Computed values

| compound | symmetry | theory | result |
|---|---|---|---|
| face-centered cubic zirconium | - | revPBE | cell volume V (4 atoms) 94.24 Å³ |
| Zr$_{5}$Ru | P4/mmm, #123 | r²SCAN | cell volume V 127.4 Å³; number of atoms in the cell 6 |
| Cs$_{2}$ThCl$_{6}$ | P$\bar{3}$m1, #164 | r2SCAN+rVV10 | cell volume V (Z = 1) 294.0 Å³ |
| Ti2AlGaO6 | R3 | GGA-PBEsol | cell volume V (hexagonal axes) 293.8 Å³; number of formula units Z 3 |
| T′-phase lanthanum cuprate | - | DFT-LDA | cell volume V (14 atoms) 193.9 Å³ |
| Hf$_{3}$ZrO$_{8}$ | Pmmm, #47 | GGA-PBEsol | cell volume V 127.4 Å³; number of formula units Z 1 |
| MgCd$_{2}$HgTe$_{4}$ | Pm, #6 | GGA-PBEsol | cell volume V 272.3 Å³; number of atoms in the cell 8; volume per atom 34.04 Å³ |
| BaCaAmSbO$_{6}$ | C2/c, #15 | r²SCAN | cell volume V 592.8 Å³; number of formula units Z 4; volume per atom 14.82 Å³ |
| CdGaMoO$_{4}$ | R3m, #160 | r2SCAN+U | cell volume V (hexagonal axes, Z = 3) 262.1 Å³; volume per atom 12.48 Å³ |
| half-Heusler TiIrAs | - | DFT-LDA | cell volume V 198.3 Å³; number of atoms in the cell 12; volume per atom 16.52 Å³ |
| TiTa$_{2}$C$_{2}$ | Immm, #71 | r²SCAN | cell volume V 127.2 Å³; number of formula units Z 2 |
| V$_{4}$CrMn$_{3}$ | P4/mmm, #123 | PET-OMat-S (machine-learned potential) | cell volume V (Z = 1) 95.86 Å³; volume per atom 11.98 Å³ |
| C$_{18}$H$_{24}$Br$_{4}$I$_{2}$S$_{8}$ | C2/m, #12 | r2SCAN+rVV10 | cell volume V (Z = 2) 1537 Å³; volume per atom 13.72 Å³ |
| manganese(II) arsenate | P2$_{1}$/c, #14 | r2SCAN+U | cell volume V (Z = 4) 685.4 Å³; volume per atom 13.18 Å³ |
| In$_{2}$SbAs | P$\bar{4}$m2, #115 | optB88-vdW | cell volume V 133.3 Å³; number of formula units Z 1; volume per atom 33.31 Å³ |
| lithium thiogallate | P$\bar{4}$m2, #115 | PET-OMat-S (machine-learned potential) | cell volume V (4 atoms) 80.85 Å³; volume per atom 20.21 Å³ |